DFT results

| formula | symmetry | functional | n-type Seebeck coefficient S (10¹⁹ cm⁻³, 600 K, AMSET) [μV K⁻¹] | polar optical phonon scattering rate of electrons in the pure crystal at 600 K [per ps] | fraction of electron scattering due to polar phonons in the pure crystal at 600 K [%] |
|---|---|---|---|---|---|
| Cu2ZnSiTe2Se2 | C2 | AMSET without the carriers' screening of phonons (r2SCAN's bands fitted to HSE06's, with spin-orbit coupling) | -259 | 33.1 | 87 |